Simulation summary

SevenNet-l3i5 (machine-learned potential) gives tantalum germanide (TaGe) (space group #62) a unit cell volume (8 atoms) of 133.3 Å³.
DFT-r2SCAN gives Sr3Tb2Si3O12 (space group #230) a unit cell volume of 2136 Å³ and a number of atoms in the cell of 160.
DFT-r2SCAN predicts that the Ce-Pd-Ga compound CePdGa (space group #62) has a unit cell volume (12 atoms) of 251.4 Å³.
DFT-PBEsol predicts that YbSiCO (space group #156) has a conventional cell volume of 59.55 Å³ and a number of formula units Z of 1.
HSE06+D3 gives chalcopyrite CdGeAs2 (space group I-42d) a unit cell volume (16 atoms) of 388.0 Å³ and a volume per atom of 24.25 Å³.
DFT-r2SCAN predicts that Dy4Zn5Ge6 (space group Cmc21) has a unit cell volume of 1182 Å³ and a number of atoms in the cell of 60.
DFT-r2SCAN predicts that the Sc-Hf-Sn compound ScHfSn (space group #129) has a cell volume of 139.9 Å³, a number of formula units Z of 2 and a volume per atom of 23.31 Å³.
DFT-HSE06 gives HfZr3B4 (space group Cm) a unit cell volume (16 atoms) of 213.0 Å³.
r²SCAN+rVV10 predicts that cesium rubidium zinc arsenide (CsRbZn2As2) (space group #164) has a cell volume of 173.5 Å³ and a number of formula units Z of 1.
DFT-r2SCAN predicts that the Ta-Mn-Mo compound Ta8MnMo (space group #2) has a unit-cell volume (Z = 1) of 170.4 Å³.
r²SCAN+D3(BJ) gives Re2SSe2Te (space group #2) a cell volume V (12 atoms) of 257.8 Å³.
r²SCAN+U gives copper manganese oxide (Cu6Mn9O20) (space group #8) a cell volume V (140 atoms) of 1470 Å³.
GFN1-xTB (tight binding) gives Mo5S6Se4 (space group #8) (remark: doubtful: it relaxed to a cell whose proportions differ from the given one's by over 8%) a unit cell volume (30 atoms) of 559.1 Å³.
r²SCAN+rVV10 predicts that potassium yttrium actinium selenide (K3YAc2Se6) (space group #12) has a conventional cell volume (Z = 2) of 773.5 Å³.
DFT-r2SCAN predicts that Tb2(CN2)NBr (space group #65) has a cell volume (Z = 4) of 454.7 Å³ and a volume per atom of 16.24 Å³.
SevenNet-l3i5 (machine-learned potential) gives the Co-Ag-Cu compound Co2AgCu (space group #8) a cell volume V (32 atoms) of 418.8 Å³.